## Ta3Fe8In (space group P3m1)
r²SCAN results
magnetic moment per atom: 1.35 μ_B/atom

## Na3VSe4 (space group P-421c)
r²SCAN+rVV10 results
magnetic moment per atom: 0.00 μ_B/atom

## TaV2C3 (space group P-6m2)
GGA-PBEsol results
magnetic moment per atom: 0.19 μ_B/atom

## HfTaNb2S2 (space group P4mm)
MS2 results
magnetic moment per atom: 0.00 μ_B/atom

## Cd5Mn2Fe8Ga6S28 (space group I-42m)
r²SCAN results
remark: the magnetic order is undecided
magnetic moment per atom: 0.20 μ_B/atom

## LiMnSnO4 (space group Imma)
r²SCAN+U results
magnetic moment per atom: 0.00 μ_B/atom

## Sc6Zr3In (space group P21/m)
r²SCAN results
magnetic moment per atom: 0.01 μ_B/atom

## VO2 (space group Cmcm), +2.25% biaxial strain in the (001) plane
mBEEF results
magnetic moment per atom: 0.33 μ_B/atom

## Mn4SiC2As (space group P-6m2)
r²SCAN results
remark: not the ground state
magnetic moment per atom: 1.08 μ_B/atom

## Cr6RuRh5 (space group Immm)
r²SCAN results
magnetic moment per atom: 0.00 μ_B/atom

## LaCe2Cu2Al7 (space group R-3m)
r²SCAN results
magnetic moment per atom: 0.00 μ_B/atom

## Ba4Sr4Cu5Co3O24 (space group P1)
r²SCAN+U results
magnetic moment per atom: 0.00 μ_B/atom

## Ba2Sb3As (space group Pm)
r²SCAN+rVV10 results
magnetic moment per atom: 0.00 μ_B/atom

## Ga12TeS11 (space group P31m)
HSE06+D3 results
magnetic moment per atom: 0.00 μ_B/atom

## V2Te3Se (space group Pm)
r²SCAN+rVV10 results
magnetic moment per atom: 0.00 μ_B/atom

## CaMnTe2 (space group R-3m)
r²SCAN results
magnetic moment per atom: 0.00 μ_B/atom